Calculated properties

- InAl$_5$N$_4$P$_2$ (space group R3): GGA-PBEsol cell volume V (hexagonal axes) 541.2 Å³, number of formula units Z 3
- La$_2$W$_{19}$O$_{57}$ (space group P$\bar{1}$): r²SCAN unit cell volume (78 atoms) 1059 Å³
- MgSiO$_3$ (space group R3m): LDA unit cell volume (hexagonal axes, Z = 3) 152.1 Å³
- NbZrO4 (space group P4/mmm): MACE-MPA-0 (machine-learned potential) conventional cell volume 65.94 Å³, number of formula units Z 1, volume per atom 10.99 Å³
- Zr5Zn (space group P4/mmm): GGA-PBEsol unit cell volume (Z = 1) 125.2 Å³
- ordered Sn$_{0.125}$Ge$_{0.125}$Si$_{0.75}$ (space group P1): GFN1-xTB (tight binding) volume of the unit cell 558.3 Å³, number of atoms in the cell 24, volume per atom 23.26 Å³
- Gd2US5 (space group Pnma): r²SCAN unit cell volume (32 atoms) 702.1 Å³
- KInH$_2$F$_4$ (space group I422): r²SCAN unit cell volume 228.0 Å³, number of atoms in the cell 16, volume per atom 14.25 Å³